First-principles data

At the r²SCAN+rVV10 level, Nb<sub>3</sub>Sb<sub>2</sub>Te<sub>5</sub> (space group I-43m, no. 217) shows a magnetic moment of 0.00 μB per formula unit. According to r²SCAN+rVV10, NaCl-type ScS has a magnetic moment of 0.00 μB per formula unit. At the LDA+SOC level, Cs<sub>2</sub>KMoBr<sub>3</sub>Cl<sub>3</sub> (space group Fmm2, no. 42) (remark: another spin order may be lower) shows a magnetic moment of 2.99 μB per formula unit. At the SOGGA11 level, CrVHfN<sub>3</sub> (space group P3m1, no. 156) (remark: another spin order may be lower) shows a magnetic moment of 2.25 μB per formula unit.